Simulation summary

We ran DFT-r2SCAN on TiGeF6 (space group P1) and found that its volume of the unit cell is 247.4 Å³ and its number of atoms in the cell is 16.
When Cs2ThF6 (space group Imm2) is calculated with DFT-HSE06, the volume of the unit cell is 440.5 Å³ and the number of atoms in the cell is 18.